PdNi2Co3 in #12
functional: r2SCAN
electrons per atom (filled shells, Co 3d): 7.7
band centre from the Fermi level (filled shells, Co 3d): -2.84 eV
electrons per atom (filled shells, Ni 3d): 8.8
band centre from the Fermi level (filled shells, Ni 3d): -2.19 eV
electrons per atom (filled shells, Pd 4d): 9.3
band centre from the Fermi level (filled shells, Pd 4d): -3.84 eV

Pd4SrBaGe2 in #187
functional: r2SCAN
electrons per atom (filled shells, Ba 5p): 6.0
band centre from the Fermi level (filled shells, Ba 5p): -13.89 eV
electrons per atom (filled shells, Pd 4d): 9.4
band centre from the Fermi level (filled shells, Pd 4d): -3.20 eV
electrons per atom (filled shells, Ge 4s): 1.5
band centre from the Fermi level (filled shells, Ge 4s): -8.93 eV

V3W2Mo in Cmmm
functional: r2SCAN
electrons per atom (filled shells, V 3d): 3.9
band centre from the Fermi level (filled shells, V 3d): -1.48 eV
electrons per atom (filled shells, W 5d): 5.0
band centre from the Fermi level (filled shells, W 5d): -2.44 eV
electrons per atom (filled shells, Mo 4d): 5.3
band centre from the Fermi level (filled shells, Mo 4d): -2.38 eV

RhFe3Zn2O8 in #166
functional: r²SCAN+U
electrons per atom (filled shells, Zn 3d): 9.9
band centre from the valence band top (filled shells, Zn 3d): -5.37 eV
electrons per atom (filled shells, Fe 3d): 5.6
band centre from the valence band top (filled shells, Fe 3d): -6.46 eV
electrons per atom (filled shells, Rh 4d): 7.3
band centre from the valence band top (filled shells, Rh 4d): -2.12 eV

C10H6B2N4F4 in #12
functional: r²SCAN+rVV10
electrons per atom (filled shells, C 2p): 2.8
band centre from the valence band top (filled shells, C 2p): -4.40 eV
electrons per atom (filled shells, H 1s): 0.7
band centre from the valence band top (filled shells, H 1s): -7.03 eV
electrons per atom (filled shells, B 2p): 1.1
band centre from the valence band top (filled shells, B 2p): -7.08 eV

PdYAs in #194
functional: r2SCAN
electrons per atom (filled shells, As 4p): 3.9
band centre from the Fermi level (filled shells, As 4p): -3.93 eV

Hf3Ge in #82
functional: r2SCAN
electrons per atom (filled shells, Hf 5d): 3.0
band centre from the Fermi level (filled shells, Hf 5d): -1.54 eV
electrons per atom (filled shells, Ge 4s): 1.3
band centre from the Fermi level (filled shells, Ge 4s): -9.15 eV
electrons per atom (filled shells, Ge 4p): 3.1
band centre from the Fermi level (filled shells, Ge 4p): -3.03 eV

La3CoAl in C2/m
functional: r2SCAN
electrons per atom (filled shells, Al 3p): 2.1
band centre from the Fermi level (filled shells, Al 3p): -1.54 eV

CsCuSbSe3 in P21/m
functional: r²SCAN+rVV10
electrons per atom (filled shells, Sb 5p): 2.4
electrons per atom (filled shells, Se 4p): 4.7
band centre from the Fermi level (filled shells, Se 4p): -2.69 eV

GdRh2Si2 in I4/mmm
functional: r2SCAN
electrons per atom (filled shells, Si 3p): 2.8
band centre from the Fermi level (filled shells, Si 3p): -3.99 eV

PtPdBa2O6 in #164
functional: r2SCAN
electrons per atom (filled shells, Ba 5p): 5.9
band centre from the valence band top (filled shells, Ba 5p): -11.73 eV
electrons per atom (filled shells, Pd 4d): 7.9
band centre from the valence band top (filled shells, Pd 4d): -4.12 eV
electrons per atom (filled shells, Pt 5d): 7.7
band centre from the valence band top (filled shells, Pt 5d): -3.82 eV

SnRu6Hf5 in #71
functional: r2SCAN
electrons per atom (filled shells, Hf 5d): 2.8
band centre from the Fermi level (filled shells, Hf 5d): -3.19 eV
electrons per atom (filled shells, Ru 4d): 7.4
band centre from the Fermi level (filled shells, Ru 4d): -2.88 eV
electrons per atom (filled shells, Sn 5s): 1.2
band centre from the Fermi level (filled shells, Sn 5s): -9.00 eV

ordered SrIn0.5Al0.5 in #38
functional: r2SCAN
electrons per atom (filled shells, In 5s): 1.4
band centre from the Fermi level (filled shells, In 5s): -5.34 eV
electrons per atom (filled shells, In 5p): 2.9
band centre from the Fermi level (filled shells, In 5p): -1.44 eV
electrons per atom (filled shells, Al 3p): 2.8
band centre from the Fermi level (filled shells, Al 3p): -1.31 eV

Y2O2Se in I4/mmm
functional: r2SCAN
electrons per atom (filled shells, Y 4d): 1.3
band centre from the valence band top (filled shells, Y 4d): -3.40 eV
electrons per atom (filled shells, O 2p): 4.9
band centre from the valence band top (filled shells, O 2p): -3.24 eV
electrons per atom (filled shells, Se 4p): 4.9
band centre from the valence band top (filled shells, Se 4p): -1.50 eV

SnAg5Ba6 in #71
functional: r2SCAN
electrons per atom (filled shells, Sn 5p): 4.1
band centre from the Fermi level (filled shells, Sn 5p): -1.13 eV

In7Ba2Ge in #115
functional: r2SCAN
electrons per atom (filled shells, Ge 4s): 1.6
band centre from the Fermi level (filled shells, Ge 4s): -7.95 eV
electrons per atom (filled shells, Ge 4p): 2.8
band centre from the Fermi level (filled shells, Ge 4p): -2.71 eV

K2RbOI in #123
functional: r²SCAN+rVV10
electrons per atom (filled shells, Rb 4p): 6.0
band centre from the valence band top (filled shells, Rb 4p): -11.59 eV
electrons per atom (filled shells, K 3p): 6.0
band centre from the valence band top (filled shells, K 3p): -14.37 eV
electrons per atom (filled shells, O 2p): 5.4
band centre from the valence band top (filled shells, O 2p): -0.62 eV

Ir2RhNi2 in #164
functional: r2SCAN
electrons per atom (filled shells, Ni 3d): 8.7
band centre from the Fermi level (filled shells, Ni 3d): -2.17 eV
electrons per atom (filled shells, Rh 4d): 8.2
band centre from the Fermi level (filled shells, Rh 4d): -3.29 eV
electrons per atom (filled shells, Ir 5d): 7.9
band centre from the Fermi level (filled shells, Ir 5d): -3.79 eV

VPtTe4 in #10
functional: r²SCAN+rVV10
electrons per atom (filled shells, Pt 5d): 8.9
band centre from the Fermi level (filled shells, Pt 5d): -3.92 eV
electrons per atom (filled shells, V 3d): 3.8
band centre from the Fermi level (filled shells, V 3d): -1.42 eV
electrons per atom (filled shells, Te 5s): 1.9
band centre from the Fermi level (filled shells, Te 5s): -11.36 eV

Ca2Pd2Al in C2/c
functional: r2SCAN
electrons per atom (filled shells, Pd 4d): 9.5
band centre from the Fermi level (filled shells, Pd 4d): -3.27 eV
electrons per atom (filled shells, Al 3p): 2.6
band centre from the Fermi level (filled shells, Al 3p): -2.32 eV

Al5Ni5La2 in #6
functional: r2SCAN
electrons per atom (filled shells, La 5d): 2.4
band centre from the Fermi level (filled shells, La 5d): -2.67 eV
electrons per atom (filled shells, La 4f): 0.2
band centre from the Fermi level (filled shells, La 4f): -1.89 eV
electrons per atom (filled shells, Ni 3d): 8.9
band centre from the Fermi level (filled shells, Ni 3d): -1.98 eV

In6Ho11Si4 in #139
functional: r2SCAN
electrons per atom (filled shells, Si 3p): 3.2
band centre from the Fermi level (filled shells, Si 3p): -1.99 eV

NbNpO4 in #15
functional: r²SCAN+U
electrons per atom (filled shells, O 2p): 4.8
band centre from the valence band top (filled shells, O 2p): -4.91 eV

Y4NiS3 in P2/c
functional: r2SCAN
electrons per atom (filled shells, Y 4d): 2.1
electrons per atom (filled shells, Ni 3d): 8.9
band centre from the Fermi level (filled shells, Ni 3d): -2.02 eV
electrons per atom (filled shells, S 3p): 4.7
band centre from the Fermi level (filled shells, S 3p): -4.98 eV

C24H20AsI in #82
functional: r²SCAN+rVV10
electrons per atom (filled shells, C 2p): 3.1
electrons per atom (filled shells, H 1s): 0.7
band centre from the valence band top (filled shells, H 1s): -6.64 eV
electrons per atom (filled shells, As 4s): 1.1
band centre from the valence band top (filled shells, As 4s): -13.18 eV
electrons per atom (filled shells, As 4p): 2.5

Y2PtAg in Pmc21
functional: r2SCAN
electrons per atom (filled shells, Y 4d): 2.0
band centre from the Fermi level (filled shells, Y 4d): -2.26 eV
electrons per atom (filled shells, Pt 5d): 9.0
band centre from the Fermi level (filled shells, Pt 5d): -3.39 eV
electrons per atom (filled shells, Ag 4d): 9.7
band centre from the Fermi level (filled shells, Ag 4d): -5.65 eV

Sr6N2Te3 in #139
functional: r²SCAN+rVV10
electrons per atom (filled shells, N 2p): 4.9
band centre from the valence band top (filled shells, N 2p): -0.69 eV
electrons per atom (filled shells, Te 5s): 1.8
band centre from the valence band top (filled shells, Te 5s): -11.12 eV
electrons per atom (filled shells, Te 5p): 5.3
band centre from the valence band top (filled shells, Te 5p): -2.76 eV

Ga3MgBa2Ge4 in #115
functional: r2SCAN
electrons per atom (filled shells, Ba 5p): 5.9
band centre from the Fermi level (filled shells, Ba 5p): -14.15 eV
electrons per atom (filled shells, Ga 4s): 1.2
band centre from the Fermi level (filled shells, Ga 4s): -6.78 eV
electrons per atom (filled shells, Ga 4p): 2.2
band centre from the Fermi level (filled shells, Ga 4p): -4.22 eV

SnIn4Ag15 in #123
functional: r2SCAN
electrons per atom (filled shells, Ag 4d): 9.8
band centre from the Fermi level (filled shells, Ag 4d): -5.09 eV
electrons per atom (filled shells, In 5s): 1.4
band centre from the Fermi level (filled shells, In 5s): -5.97 eV
electrons per atom (filled shells, In 5p): 2.6
band centre from the Fermi level (filled shells, In 5p): -3.36 eV

RbKIn2O2 in Cm
functional: r2SCAN
electrons per atom (filled shells, Rb 4p): 5.9
band centre from the valence band top (filled shells, Rb 4p): -11.95 eV
electrons per atom (filled shells, K 3p): 6.0
band centre from the valence band top (filled shells, K 3p): -14.82 eV
electrons per atom (filled shells, In 5s): 1.3
band centre from the valence band top (filled shells, In 5s): -3.77 eV

UCe3Li3Se8 in #166
functional: r²SCAN+rVV10
electrons per atom (filled shells, Se 4p): 4.7
band centre from the valence band top (filled shells, Se 4p): -2.83 eV

AlGaPt2Ti2Li2 in #115
functional: r2SCAN
electrons per atom (filled shells, Ti 3d): 2.9
band centre from the valence band top (filled shells, Ti 3d): -1.60 eV
electrons per atom (filled shells, Pt 5d): 8.9
band centre from the valence band top (filled shells, Pt 5d): -3.95 eV
electrons per atom (filled shells, Ga 4s): 1.2
band centre from the valence band top (filled shells, Ga 4s): -6.73 eV